Q: What does HSE06, with r²SCAN's spin-orbit correction give for Cd3Te2S [Imm2, No. 44] (light: lamp, lifetime: 1, gap: HSE06, bands: semilocal)?
A: The calculated energy gap of the cell's light-absorbing material is 1.27 eV.

Q: What does HSE06, with r²SCAN's spin-orbit correction give for KMgSb [P4/nmm] (light: 520, lifetime: 1, gap: HSE06, bands: semilocal)?
A: The calculated energy gap of the cell's light-absorbing material is 1.70 eV.